Simulation summary

With r²SCAN+rVV10, we obtain for ThPu2I6 [R3m] a spin polarisation at Fermi level of -1 %.